crystal & symmetry & case & functional & Seebeck coefficient at room temperature and a carrier concentration of 1e+18 cm⁻³ [μV K⁻¹] & Seebeck coefficient at room temperature and a carrier concentration of 1e+19 cm⁻³ [μV K⁻¹] & Seebeck coefficient at room temperature and a carrier concentration of 1e+20 cm⁻³ [μV K⁻¹] & Seebeck coefficient at room temperature and a carrier concentration of 1e+21 cm⁻³ [μV K⁻¹] \\
\hline
Ba$_{2}$Sc$_{2}$O$_{5}$ & Pbam, no. 55 & free holes & HSE06 + spin-orbit coupling & 724 & 526 & 328 & 138 \\